When Sn3S2I2 (C2/m) is calculated with HISS, the volume of the unit cell is 485.7 Å³ and the number of formula units Z is 2.
When FrCoAmS3 (Cmcm) is calculated with r2SCAN+rVV10, the cell volume (Z = 4) is 655.7 Å³.
When Ba7Nb2O12 (R32) is calculated with r²SCAN, the unit cell volume (hexagonal axes) is 1141 Å³ and the number of formula units Z is 3.
We ran GGA-PBEsol on In2Ti9N8 (R-3m) and found that its unit cell volume (hexagonal axes) is 624.1 Å³ and its number of atoms in the cell is 57.
We ran SevenNet-0 (machine-learned potential) on CoPt5Ni4 (P4/mmm) and found that its cell volume (10 atoms) is 133.6 Å³.
We ran PET-OMat-S (machine-learned potential) on La2AsN (P4/mmm) and found that its volume of the unit cell is 98.67 Å³, its number of formula units Z is 1 and its volume per atom is 24.67 Å³.
We ran r²SCAN on YbMnB4 (Cmmm) and found that its unit cell volume is 225.1 Å³ and its number of atoms in the cell is 24.
We ran HSE06 on Ni4In7Sn (P-43m) and found that its cell volume is 235.0 Å³ and its number of atoms in the cell is 12.
We ran r²SCAN on Be5STe4 (R3m) and found that its cell volume V (hexagonal axes) is 629.2 Å³ and its number of formula units Z is 3.
We ran rigid-ion Morse (force field) on SnGe2SiO8 (Pmmm) and found that its unit cell volume is 117.4 Å³, its number of formula units Z is 1 and its volume per atom is 9.784 Å³.
When Ti3Nb2 (I4/mmm) is calculated with r2SCAN+D3(BJ), the volume of the conventional unit cell (Z = 2) is 170.2 Å³ and the volume per atom is 17.02 Å³.
We ran SevenNet-l3i5 (machine-learned potential) on Nb2PdSi2 (P4/mbm) (remark: doubtful: it relaxed to a cell whose proportions differ from the given one's by over 8%) and found that its unit cell volume (10 atoms) is 153.7 Å³ and its volume per atom is 15.37 Å³.